Within PBEsol+DMFT at 600 K with a fixed double counting, VCo2Ni (R-3m, no. 166) is found to have a minimum of the magnetic-ion character at the VBM and at the CBM (DMFT, 0 if gapless or if the gap is set by a wide band) of 0.00 %.

V2FePd5 (Pbam, no. 55) was studied in r²SCAN, where its heat of formation equals -0.26 eV/atom.